Computed values

Sc₆RuAl (I4/mmm) | r²SCAN | E_above_hull: 89 meV per atom | E_coh: 4.51 eV/atom | Fermi-level density of states: 0.50 per eV per atom | γ_bare: 9.36 mJ/(mol K²) | volumetric mass density: 3.83 g/cm³
Sr₂AuIn₈ (P4/mmm) | r²SCAN | E_above_hull: 82 meV per atom | E_coh: 2.75 eV/atom | Fermi-level density of states: 0.48 per eV per atom | γ_bare: 12.4 mJ/(mol K²) | volumetric mass density: 7.28 g/cm³ | formation energy per atom including spin-orbit coupling: -0.373 eV/atom